crystal, symmetry, method, result
rocksalt GeTe, -, PBEsol, volume of the unit cell (8 atoms) 205.8 Å³
BaZnLa₂O₅ (barium zinc lanthanum oxide), No. 71, PBEsol, cell volume (Z = 2) 275.9 Å³